DFT results

Within r2SCAN+rVV10, monoclinic Rb$_2$U$_2$NpS$_6$ (space group #12) is found to have a Rb 4p electron count per atom (filled states) of 6.0, a rubidium 4p band centre (filled states only, Fermi level at zero) of -12.07 eV, a U 6d electron count per atom (filled states) of 2.2, a U 5f electron count per atom (filled states) of 3.0, a uranium 5f band centre (filled states only, Fermi level at zero) of -0.82 eV and a Np 6d electron count per atom (filled states) of 1.9.
trigonal Ti$_3$Sn$_2$S$_5$Se$_5$ (space group #156) (using the Hf$_3$Sn$_2$S$_5$Se$_5$ cell parameters) was studied in r2SCAN+D3(BJ), where its mean nearest-neighbor separation equals 2.568 Å and its mean bond length between the Ti site and its 6 nearest neighbours equals 2.543 Å.
the N-terminated diamond(110)–Mg$_2$La interface was studied in r2SCAN with HSE06 band edges (remark: this method failed its lab check), where its n-type Schottky barrier equals 2.33 eV and its p-type Schottky barrier equals 2.96 eV.
Within r2SCAN, monoclinic Ba$_2$SrIrO$_6$ (space group #12) (T = 300 K) is found to have a phononic part of the thermal conductivity of 1.1 W/(m K), a k$_L$ (no isotope scattering) of 1.1 W/(m K), a lattice thermal conductivity including grain-boundary scattering (100 nm grains) of 1.0 W/(m K), a lattice component of thermal diffusivity of 0.50 mm²/s, a heat capacity at constant volume (C$_v$) of 2.19 MJ/(m³ K) and a heat-capacity-weighted mean anharmonic linewidth relative to frequency (%) of 5.3.
1T-PtS$_2$ was studied in LDA (remark: doubtful: it relaxed to a cell whose proportions differ from the given one's by over 8%), where its lowest zone-center optical phonon frequency (negative if imaginary) equals 297.1 cm-1.
tetragonal NaAg$_2$AsO$_4$ (space group #121) was studied in HSE06, where its computed minimum direct band gap equals 2.29 eV and its bandgap calculated with spin–orbit coupling (SOC) equals 2.16 eV.
Mobile holes (h⁺) in monoclinic InTa$_3$O$_9$ (space group #11) was studied in r2SCAN + SOC, where its maximum PF/τ at 300 K equals 23 ×10¹⁰ W/(m K² s), its maximum PF/τ at 600 K equals 28 ×10¹⁰ W/(m K² s) and its maximum PF/τ at 900 K equals 28 ×10¹⁰ W/(m K² s).
Within r2SCAN, orthorhombic GaVO$_4$ (010) (space group #63) (terminated by half a plane of Ga, with 2 O beneath) is found to have a surface energy per unit area of 0.62 J m⁻².
orthorhombic C$_5$H$_9$NO$_2$ (space group #19) was studied in r2SCAN+rVV10, where its distance to the convex hull equals 113 meV per atom, its cohesive energy equals 4.51 eV atom⁻¹ and its crystal density equals 1.47 g/cm³.
orthorhombic Sc$_2$SeS$_2$ (space group #71) was studied in r2SCAN + SOC, where its undoped a-axis Seebeck coefficient at 900 K equals -261 uV/K, its thermoelectric power of the undoped crystal parallel to the b axis at 900 K equals -70 uV/K and its intrinsic Seebeck coefficient along the c axis at 900 K equals 276 uV/K.
SrCu5Ga2 (space group Immm) was studied in r2SCAN, where its reflectance (λ = 450 nm) equals 58 %, its reflectance (λ = 550 nm) equals 75 %, its reflectance (λ = 633 nm) equals 83 % and its reflectance (λ = 650 nm) equals 83 %.
Within HSE06+D3, orthorhombic SiH$_3$I (space group #31) is found to have a lattice parameter along the a axis of 7.417 Å, a lattice constant b of 6.305 Å, a length of lattice vector c of 4.690 Å, a crystal density of 2.393 g/cm³, a mean nearest-neighbor separation of 1.671 Å and a shortest H nearest-neighbour distance of 1.477 Å.
tetragonal Ti$_2$CoNiIr$_2$Al$_2$ (space group #115) was studied in r2SCAN, where its plasma energy ħω_p equals 3.65 eV, its RMS Fermi velocity equals 3.91 ×10⁵ m/s, its product of electrical resistivity ρ and carrier mean free path λ equals 14.6 ×10⁻¹⁶ Ω m², its ω$_p$,min equals 3.64 eV, its Drude plasma energy (maximum over directions) equals 3.66 eV and its ρλ product along the best axis equals 14.5 ×10⁻¹⁶ Ω m².
tetragonal Mg$_3$BN$_3$ (space group #123) (at 12 gigapascals) was studied in r2SCAN+rVV10, where its computed band gap E$_g$ equals 0.54 eV.
orthorhombic Zr$_2$Zn$_3$Al (space group #25) was studied in r2SCAN (remark: metallic, and in good metals electrons carry most of the heat), where its bulk modulus divided by modulus of rigidity equals 1.38, its longitudinal elastic wave velocity (v$_l$) equals 5.91 km/s, its transverse elastic wave velocity v$_t$ equals 3.59 km/s, its Debye sound velocity v$_D$ equals 3.97 km/s, its Debye temp. equals 457 K and its theoretical minimum κ$_L$ equals 1.1 W/(m K).
monoclinic Ag$_3$In$_2$Sn$_2$ (space group #12) was studied in r2SCAN, where its single-crystal elastic constant C46 equals -8.6 GPa.
Within LDA, the (201) surface of Ni3B (space group Pnma) (no spin) is found to have a surface energy per unit area of 2.91 J m⁻².
the cubic Pt(100)/hexagonal TaB$_2$(10-12) interface was studied in r2SCAN+rVV10, where its interfacial work of separation equals 5.28 J m⁻², its smallest cross-interface atomic separation equals 2.11 Å and its contact potential difference Φ(film) − Φ(substrate) equals 1.67 eV.
orthorhombic Ba$_6$Au$_2$Al (space group #69) was studied in r2SCAN+rVV10, where its single-crystal elastic constant C44 equals 6.0 GPa, its single-crystal elastic constant C55 equals 13.8 GPa and its single-crystal elastic constant C66 equals 7.2 GPa.
CdHfCl6 (space group P-31c) was studied in r2SCAN+rVV10, where its average Bader volume of Cd equals 15.7 Å3, its average Bader volume of Hf equals 11.4 Å3 and its average Bader volume of Cl equals 30.5 Å3.
Sr6Sn2Ge (space group P-62m) was studied in r2SCAN, where its reflectance (λ = 450 nm) equals 38 %, its reflectance (λ = 550 nm) equals 53 %, its reflectance (λ = 633 nm) equals 52 % and its reflectance (λ = 650 nm) equals 53 %.
Within r2SCAN, tetragonal Cu$_2$Ag$_5$ (space group #139) is found to have an E$_{form}$ of 0.04 eV atom⁻¹.
Ba2Ge (space group Pnma) was studied in HSE06 + SOC, where its intrinsic conductivity normalised by the relaxation time τ at 300 K equals 0.0019 ×10¹⁸ per Ω m s, its intrinsic conductivity normalised by the relaxation time τ at 600 K equals 0.12 ×10¹⁸ per Ω m s and its intrinsic conductivity normalised by the relaxation time τ at 900 K equals 0.64 ×10¹⁸ per Ω m s.
rhombohedral SrNi$_2$Cd (space group #166) was studied in HSE06, where its E$_{form}$ equals -0.03 eV atom⁻¹.